DFT results

Formula	Space group	System	Functional	Remark	Formation energy [eV/atom]
CuMo2SbO8	C2/c	-	r2SCAN	-	-1.76
HfRh2Al5	I4/mmm	-	r2SCAN	-	-0.78
Sc2BiTe	R-3m	-	r²SCAN+rVV10	-	-1.09
RhAgZn2	P4/mmm	-	r2SCAN	-	-0.28
Zr2NbCo6Sn3	Immm	-	PET-OMat-S (machine-learned potential)	-	-0.31
Mn3Cu	Pmmn	-	MACE-MPA-0 (machine-learned potential)	-	0.12
Sc2HfCu	P4/mmm	-	r2SCAN	-	-0.08
Sn2Ge5Pb	R3m	-	PET-MAD-S 1.6 (machine-learned potential)	-	0.14
La2Ni2AlSi	P4mm	-	PBEsol	-	-0.60
PbCoRuO6	P312	-	r²SCAN+U	-	-1.12
CaNiRhSi2	I-4m2	-	r2SCAN	-	-0.81
La2Ir2Ge	C2/c	-	r2SCAN	-	-0.88
Li12AuPa3Se16	C2	-	r2SCAN	-	-1.31
Sc2GaN3	P3m1	-	PET-OMAD-S (machine-learned potential)	-	-1.31
FeNiAl5	Cmcm	-	r2SCAN	-	-0.35
double perovskite Ca2CoTeO6	-	-	r²SCAN+U	-	-2.25
TiWS2Te2	P-6m2	-	PBEsol	doubtful: it includes the strain energy of another functional's geometry	-0.68
ordered PdGa0.25Al0.75	R3	-	r2SCAN	-	-0.86
KZnP3O9	R3	-	r2SCAN	-	-2.32
ordered HfSTe0.75Se0.25	-	atomically thin sheet	rev-vdW-DF2	doubtful: it includes the strain energy of another functional's geometry	-1.25
Hf5O2N5	Cm	-	r2SCAN	-	-2.30
PrNiSi2	Amm2	-	r2SCAN	doubtful: the cells may be in different spin or electronic states, so their differences needn't come from the stated change	-0.54
LuScO3	Ibca	-	r²SCAN+rVV10	-	-3.90
MnFe3PdNi	Pm	-	r2SCAN	doubtful: it includes the strain energy of another functional's geometry	0.09